Simulation summary

Task: estimate the r²SCAN result for SrCa3Ga2 (space group Pmc21).
Answer: ρλ along the worst axis 76.7 ×10⁻¹⁶ Ω m²

Q: What does r²SCAN give for Mg₅Ir₂Cu (space group Pbam)?
A: The ρλ along the worst axis is 22.3 ×10⁻¹⁶ Ω m².

Task: estimate the r²SCAN result for LaFeNiAs₂ (space group I4̄m2).
Answer: ρλ along the worst axis 32.3 ×10⁻¹⁶ Ω m²

Q: What does r²SCAN give for Nb₄AuSnC₂ (space group P6̄m2)?
A: The ρλ along the worst axis is 87.5 ×10⁻¹⁶ Ω m².